DFT results

* RbCdP (P63/mmc): r2SCAN cell volume V 180.7 Å³, number of formula units Z 2, volume per atom 30.11 Å³
* Cs2SnH6 (Fm-3m): PBEsol unit cell volume (36 atoms) 668.9 Å³, volume per atom 18.58 Å³
* Co2CuSn4 (C2/m): r2SCAN unit cell volume (14 atoms) 283.8 Å³, volume per atom 20.27 Å³
* Rb2SBr4 (I4/mmm): AM05 cell volume V (14 atoms) 549.7 Å³